Calculations on PbCd2Hg2Se5 (space group I-4m2, tetragonal) with PET-OMat-S (machine-learned potential) yield a unit cell volume of 645.8 Å³ and a number of formula units Z of 2.
Calculations on Ru3Co4Ni (space group Amm2, orthorhombic) with SevenNet-l3i5 (machine-learned potential) yield a unit cell volume of 190.7 Å³ and a number of atoms in the cell of 16.